DFT results

orthorhombic GeSiO$_4$ (C222$_1$) was studied in DFT (r2SCAN), where its total spin moment equals 0.00 μB/formula unit.
Within DFT (PBEsol), orthorhombic TiZr$_2$HfC$_2$N$_2$ (Cmmm) is found to have a total spin moment of 0.00 μB/formula unit.
Within r2SCAN+rVV10, monoclinic Ag$_2$SeI$_6$ (C2/m) is found to have a total spin moment of 0.00 μB/formula unit.
orthorhombic LiOH·H$_2$O (C222$_1$) was studied in r2SCAN+rVV10, where its total spin moment equals 0.00 μB/formula unit.
Within HSEsol, orthorhombic Ga$_2$Ni$_3$Fe$_3$ (Fmmm) (remark: doubtful: it relaxed to a cell whose proportions differ from the given one's by over 8%; another spin order may be lower) is found to have a total spin moment of 11.18 μB/formula unit.
Within hybrid DFT (HSE06), tetragonal Ni$_2$CoSi$_2$ (I4/mmm) (remark: another spin order may be lower) is found to have a total spin moment of 1.44 μB/formula unit.
Within r2SCAN+U, monoclinic cobalt hydroxychloride (Co$_2$(OH)$_3$Cl) (C2/m) is found to have a total spin moment of 3.00 μB/formula unit.
trigonal Ni$_2$Co$_5$Si$_2$Ge$_2$ (P3m1) was studied in revTPSS (remark: another spin order may be lower), where its total spin moment equals 2.84 μB/formula unit.
tetragonal ScMnO$_4$ (I4$_1$/amd) was studied in r2SCAN+U, where its total spin moment equals 0.00 μB/formula unit.
rhombohedral PdCoNi$_2$Te$_6$ (R3) was studied in DFT (r2SCAN), where its total spin moment equals 0.00 μB/formula unit.
orthorhombic Zn$_2$Pd$_2$Ba (Fddd) was studied in DFT (r2SCAN), where its total spin moment equals 0.00 μB/formula unit.
monoclinic C$_6$O$_6$N$_3$I$_3$ (C2/c) was studied in r2SCAN+D4, where its total spin moment equals 0.00 μB/formula unit.
Within r2SCAN+U, triclinic ReMo$_3$O$_{12}$ (P1) is found to have a total spin moment of 0.00 μB/formula unit.
cubic Ni$_4$Cu$_3$CaO$_{12}$ (Im$\bar{3}$) was studied in DFT (r2SCAN), where its total spin moment equals 3.0 μB/formula unit.
TiV4B4P3 (P-6m2) was studied in r2SCAN+rVV10, where its total spin moment equals 0.00 μB/formula unit.
RbNiCl3 (P63/mmc) was studied in DFT (PBE) (remark: other calculations of this phase find no net moment), where its total spin moment equals 2.0 μB/formula unit.
hexagonal Eu$_4$OI$_6$ (P6$_3$mc) was studied in PBE+U, where its total spin moment equals 27.99 μB/formula unit.
tetragonal CoLiCsF$_4$ (P4/mmm) was studied in HSEsol (remark: not the ground state), where its total spin moment equals 3.00 μB/formula unit.
Within r2SCAN+U, NaMn23O48 (Cmmm) (remark: the magnetic order is undecided) is found to have a total spin moment of 0.48 μB/formula unit.
tetragonal AgPtFe$_6$ (P4/mmm) was studied in optB88-vdW (remark: another spin order may be lower), where its total spin moment equals 15.70 μB/formula unit.
cubic CrLaCl$_6$ (Fm$\bar{3}$m) was studied in RS-DDH (remark: another spin order may be lower), where its total spin moment equals 3.00 μB/formula unit.
Within DFT (r2SCAN), tetragonal Mn$_2$YB$_2$ (I4/mmm) (remark: other calculations of this phase find no net moment) is found to have a total spin moment of 4.06 μB/formula unit.
cubic strontium titanate was studied in hybrid DFT (HSE06), where its total spin moment equals 0.00 μB/formula unit.
AuGaP2S6 (R3) was studied in DFT (r2SCAN), where its total spin moment equals 0.00 μB/formula unit.